How well do first-principles methods describe smithsonite (ZnCO3)?

Heat capacity at 300 K. In the lab it is 80.17 J/(mol K) (heat capacity, 298 K). Calculations give 79.95 J/(K mol ZnCO3) with PET-OMAD-S (machine-learned potential) and 80.05 J/(K mol ZnCO3) with PBEsol.

Density. Experiment gives 4398 kg/m³, or 4.398 g/cm³ (293 K), 4.4 g/cm³ (hexagonal, 293 K), 4.43 g/cm³ (smithsonite, X-ray density) and 4.45 g/cm³ (smithsonite, natural mineral, typical average). Calculations give 4.4 g/cm³ with optB86b-vdW, 4.51 g/cm³ with r²SCAN+rVV10, 4.4 g/cm³ with HSE06, 4.56 g/cm³ with HSEsol, 4.46 g/cm³ with r2SCAN, 4.38 g/cm³ with rev-vdW-DF2, 4.46 g/cm³ with r²SCAN+U, 4.41 g/cm³ with PBE0, 4.244 g/cm³ with PBE and 4.455 g/cm³ with PBEsol.

Formation energy. Experiment gives -194.2 kcal/mol, or -1.684 eV/atom (formation enthalpy, 298 K), -192.9 kcal/mol, or -1.673 eV/atom (formation enthalpy, 298 K) and -193.3 kcal/mol, or -1.676 eV/atom (formation enthalpy, 298 K). Calculations give -1.373 eV/atom with revTPSS, -1.516 eV/atom with PBE0, -1.398 eV/atom with MS2, -1.54 eV/atom with PET-OMATPES (a learned potential that was trained on r²SCAN), at its own relaxed structure and not DFT's, -1.624 eV/atom with r²SCAN+rVV10, -1.408 eV/atom with BEEF-vdW, -1.51 eV/atom with HSE06, -1.642 eV/atom with LAK, -1.574 eV/atom with r2SCAN, -1.408 eV/atom with BEEF-vdW, with its ensemble's spread, -1.453 eV/atom with SevenNet-l3i5+D3(BJ) (machine-learned potential), -1.873 eV/atom with LDA, -1.504 eV/atom with PBEsol and -1.403 eV/atom with PBE.